Calculated properties

r²SCAN run on amorphous Si63Al16B14Zr7 oxide (remark: a learned potential made the glass) finished: zero-frequency dielectric constant = 4.533